{"compound": "cubic BaIr2", "space_group": "Fd-3m", "method": "r²SCAN", "maximum magnetic moment on an individual atom [Bohr magnetons]": 0.28, "J_s [T]": 0.10, "magnitude of the spin polarization at the Fermi level [%]": 4, "ferromagnetic stabilization energy relative to the lowest competing magnetic order [meV per magnetic atom]": 6.5}